First-principles data

monoclinic Pb3Sn2Se3S2 (Cm)
functional: PET-OMat-S (machine-learned potential)
unit cell volume (20 atoms): 565.0 Å³

MoB-type WB
functional: LAK
unit cell volume (Z = 8): 168.5 Å³